Calculated properties

Ba1 Cd1 S2 in Pnma, no. 62 by r²SCAN+rVV10 -> cell volume V (Z = 4) 421.4 Å³
Ge1 K1 Se3 V1 in P21/m, no. 11 by r²SCAN+rVV10 -> cell volume V (Z = 2) 299.5 Å³, volume per atom 24.96 Å³
B4 Fe2 Nb1 in Immm, no. 71 by r2SCAN -> cell volume V 121.5 Å³, number of formula units Z 2
BaCaZnAs2 in Cmc21 by PET-MAD-S 1.6 (machine-learned potential) -> cell volume V 532.1 Å³, number of atoms in the cell 20